{"compound": "Li2CN2", "space_group": "R-3m", "method": "HSE06+BSE", "binding energy E_bind of the lowest momentum-direct exciton [eV]": 1.351, "589 nm refractive index with excitonic contributions included": 1.881}
{"compound": "Al₂MgSc", "space_group": "P4/mmm, no. 123", "method": "r²SCAN", "rigidity modulus [GPa]": 65.9, "tensile modulus [GPa]": 153, "transverse contraction ratio": 0.16, "crystal density [g/cc]": 2.75, "incompressibility K [GPa]": 75.3, "universal anisotropic index": 0.15}
{"compound": "Ag₃CaSr", "space_group": "Cmcm, no. 63", "method": "r²SCAN", "mean Bader atomic volume of strontium [Å³]": 20.6, "mean Bader atomic volume of calcium [Å³]": 16.4, "mean Bader atomic volume of silver [Å³]": 32.3}
{"compound": "FO₄Sb₃", "space_group": "P2/c, no. 13", "method": "r²SCAN", "formation enthalpy [eV atom⁻¹]": -1.6}
{"compound": "Hf2Co2Pt2ZnAl", "space_group": "P-4m2", "method": "r²SCAN", "main component Vzz of the EFG tensor at Co [×10²¹ V/m²]": -0.26, "EFG asymmetry (Co)": 0.69, "magnitude of e²qQ/h at the Co site [MHz]": 2.61, "Co NQR frequency ν_NQR (highest line) [MHz]": 0.531, "main component Vzz of the EFG tensor at Zn [×10²¹ V/m²]": 0.10, "EFG asymmetry (Zn)": 0.57}
{"compound": "Zr₀.₃₂Ge₀.₀₅Te₀.₆₃O₂ glass", "method": "r²SCAN+rVV10", "remark": "a learned potential made the glass; this method failed its lab check; its conductivities tend to be low", "Allen-Feldman thermal conductivity at 300 K [W/m-K]": 0.576, "Dth at 300 K [mm²/s]": 0.278}
{"compound": "Sr2Pd3AgSb4", "space_group": "P-4m2", "method": "r²SCAN", "main component Vzz of the EFG tensor at Sr [×10²¹ V/m²]": 1.56, "EFG asymmetry (Sr)": 0.51, "magnitude of e²qQ/h at the Sr site [MHz]": 11.5, "Sr NQR frequency ν_NQR (highest line) [MHz]": 1.88, "main component Vzz of the EFG tensor at Ag [×10²¹ V/m²]": -0.61, "EFG asymmetry (Ag)": 0.00}
{"compound": "Ge₁₀Pb₃S₃Te₁₀", "space_group": "R3, no. 146", "system": "temperature: 300, bands: hse06, carriers: holes, doping: 19", "method": "strained cells' levels (r²SCAN, without spin-orbit coupling)", "hole deformation potential [eV]": 3.1}